{"formula": "RbPb2LaBr8", "sg": "P2/m, no. 10", "xc": "r²SCAN+rVV10", "mean electron mass [electron masses]": 0.78}
{"formula": "Nd2CuScS5", "sg": "Cmc21, no. 36", "xc": "r2SCAN", "mean electron mass [electron masses]": 1.50}
{"formula": "Lu8O8H7F", "sg": "R3m, no. 160", "case": "P = 15 GPa", "xc": "r2SCAN", "mean electron mass [electron masses]": 0.84}
{"formula": "K3SeO4F", "sg": "P-43m", "case": "on the lattice of K3TeO4F", "xc": "r2SCAN", "mean electron mass [electron masses]": 0.62}
{"formula": "Ge3Sb2O9", "sg": "P63/m, no. 176", "xc": "r²SCAN+rVV10", "mean electron mass [electron masses]": 1.20}
{"formula": "BaNiH6", "sg": "R-3m, no. 166", "xc": "r2SCAN", "mean electron mass [electron masses]": 0.49}
{"formula": "MnAs2O6", "sg": "P-31m", "xc": "r²SCAN+U", "mean electron mass [electron masses]": 0.38}
{"formula": "C11H10N2O2", "sg": "Cc, no. 9", "xc": "r²SCAN+rVV10", "mean electron mass [electron masses]": 8.40}
{"formula": "LaPuNI2Br", "sg": "C2/m, no. 12", "xc": "r²SCAN+rVV10", "mean electron mass [electron masses]": 42.00}
{"formula": "C5H10ClNO", "sg": "P212121", "xc": "r²SCAN+rVV10", "mean electron mass [electron masses]": 4.70}
{"formula": "PbB2HfSe6", "sg": "R-3, no. 148", "xc": "LDA", "mean electron mass [electron masses]": 0.30}
{"formula": "Ca3Al3Si2TaO14", "sg": "P321, no. 150", "xc": "LDA", "mean electron mass [electron masses]": 1.58}
{"formula": "LaCeO2I2", "sg": "P4mm", "xc": "r²SCAN+rVV10", "mean electron mass [electron masses]": 2.80}
{"formula": "CsRb2TlCl6", "sg": "R3, no. 146", "xc": "r²SCAN+SOC", "mean electron mass [electron masses]": 1.19}
{"formula": "Tl3Ca2NpSe6", "sg": "C2/m", "xc": "r²SCAN+rVV10", "mean electron mass [electron masses]": 5.10}
{"formula": "Ba2GaO3Cl", "sg": "P4/nmm, no. 129", "xc": "OFR2", "mean electron mass [electron masses]": 0.36}